DFT results

crystal	space group	theory	lowest optical phonon at the zone centre (negative if imaginary) [cm⁻¹]
Rb2NaInBr4 (rubidium sodium indium bromide)	#10	HSE06 hybrid DFT	28.76